Calculated properties

1. NiCd2 [I4/mcm]: PBEsol conventional cell volume 204.5 Å³, number of formula units Z 4
2. LiPtH [P4/mmm]: r2SCAN+SOC conventional cell volume (3 atoms) 30.46 Å³
3. Ca2Cu6Pt7AuO24 [P-1]: r2SCAN conventional cell volume 424.8 Å³, number of formula units Z 1
4. PdCu2Au4 [P4/mmm]: EAM (force field) conventional cell volume (7 atoms) 113.3 Å³